Crystal	Space group	Theory	Result
VSbO₄	P2₁/c, monoclinic	r²SCAN	valence-band separation Ev1 − Ev2 within the VBM spin channel 0.00 eV
Tl₂CrF₆	P3̄m1, trigonal	r2SCAN+U	valence-band separation Ev1 − Ev2 within the VBM spin channel 0.06 eV
Bi₅Ru₂O₁₂	C2/m, monoclinic	r²SCAN	valence-band separation Ev1 − Ev2 within the VBM spin channel 0.00 eV
AgMn(PO₄)₂	C2/m, monoclinic	r2SCAN+U	valence-band separation Ev1 − Ev2 within the VBM spin channel 0.17 eV
AgCrO₄	C2/m, monoclinic	r2SCAN+rVV10	valence-band separation Ev1 − Ev2 within the VBM spin channel 0.00 eV
Na2NpGeO6	P42/m	r²SCAN	valence-band separation Ev1 − Ev2 within the VBM spin channel 0.00 eV; splitting between the highest spin-up and highest spin-down valence states 0.91 eV
Cr2Ti5O13	P-1	r2SCAN+U	valence-band separation Ev1 − Ev2 within the VBM spin channel 0.24 eV
NiV₃O₈	C2, monoclinic	r2SCAN+U	valence-band separation Ev1 − Ev2 within the VBM spin channel 1.69 eV
CsScUS₅	Cmcm, orthorhombic	r2SCAN+rVV10	valence-band separation Ev1 − Ev2 within the VBM spin channel 0.01 eV
BaAg2OsCl8	P-1	r2SCAN+rVV10	valence-band separation Ev1 − Ev2 within the VBM spin channel 0.27 eV
FeVO4	Imma	r2SCAN+U	valence-band separation Ev1 − Ev2 within the VBM spin channel 0.27 eV
Na3Ca2ReO6	C2/m	r²SCAN	valence-band separation Ev1 − Ev2 within the VBM spin channel 0.00 eV
Gd₂HfO₅	Cmcm, orthorhombic	r²SCAN	valence-band separation Ev1 − Ev2 within the VBM spin channel 0.21 eV
CaCu₂O₃	Pmmn, orthorhombic	r²SCAN	valence-band separation Ev1 − Ev2 within the VBM spin channel 0.00 eV
Ca₃VBr₈	R3̄m, rhombohedral	r2SCAN+U+rVV10	valence-band separation Ev1 − Ev2 within the VBM spin channel 0.00 eV
K2CeInCl8	P2/m	r2SCAN+U	valence-band separation Ev1 − Ev2 within the VBM spin channel 1.70 eV; splitting between the highest spin-up and highest spin-down valence states 1.70 eV
BiCrO₃	P2₁/c, monoclinic	r2SCAN+U	valence-band separation Ev1 − Ev2 within the VBM spin channel 0.29 eV
CsPaV₂O₇	P4/mmm, tetragonal	r²SCAN	valence-band separation Ev1 − Ev2 within the VBM spin channel 0.11 eV
K₃NaCu₂F₉	P3̄m1, trigonal	r²SCAN	valence-band separation Ev1 − Ev2 within the VBM spin channel 0.93 eV
Tl₂AgZnF₆	I4/mmm, tetragonal	r²SCAN	valence-band separation Ev1 − Ev2 within the VBM spin channel 0.08 eV
RbAc₂US₆	R3, rhombohedral	r2SCAN+rVV10	valence-band separation Ev1 − Ev2 within the VBM spin channel 0.49 eV; splitting between the highest spin-up and highest spin-down valence states 0.51 eV
K₃Fe₂O₄	Fdd2, orthorhombic	r2SCAN+U	valence-band separation Ev1 − Ev2 within the VBM spin channel 0.00 eV; splitting between the highest spin-up and highest spin-down valence states 1.28 eV
Rb₃Fe₂Se₄	Pnma, orthorhombic	r2SCAN+rVV10	valence-band separation Ev1 − Ev2 within the VBM spin channel 0.00 eV
BaSn2VF8	P-1	r2SCAN+U	valence-band separation Ev1 − Ev2 within the VBM spin channel 0.00 eV; splitting between the highest spin-up and highest spin-down valence states 1.60 eV
Mg₆NiMnO₈	P4/mmm, tetragonal	r2SCAN+U	valence-band separation Ev1 − Ev2 within the VBM spin channel 0.10 eV